Calculated properties

rhombohedral molybdenum disulfide (0001) deposited on rhombohedral AgScO₂(112̄0), lattice match 2 by r2SCAN+rVV10 -> interface separation energy 0.485 J m⁻², minimum distance across the interface d_min 2.84 angstrom, interface dipole barrier 0.158 eV
monoclinic Pd₇Se₂(100) deposited on delafossite PtCoO₂(011̄2), lattice match 3 by r2SCAN+rVV10 -> interface separation energy 1.95 J m⁻², minimum distance across the interface d_min 2.17 angstrom, contact potential difference Φ(Pd₇Se₂) − Φ(PtCoO₂) -0.139 eV
hexagonal niobium diselenide (0001) deposited on cubic barium fluoride (110) by r2SCAN+rVV10 (remark: this method failed a lab check: work of separation) -> interface separation energy 0.261 J m⁻²
face-centered cubic platinum(110) deposited on cubic RbHgF₃(110), lattice match 2 by r2SCAN+rVV10 (remark: this method failed a lab check: work of separation) -> interface separation energy 1.34 J m⁻²